[PBE] zinc-blende gallium bismide: conventional cell volume (Z = 4) = 269.0 Å³
[r2SCAN+D3(BJ)-ATM+SOC] IrGaO4 (space group I41md): volume of the unit cell (Z = 4) = 246.0 Å³, volume per atom = 10.25 Å³
[LDA] U2Ni2In (space group P4/mbm): volume of the unit cell (10 atoms) = 177.1 Å³
[HSEsol] Cu2CdZrTe4 (space group P-42m): conventional cell volume (8 atoms) = 234.7 Å³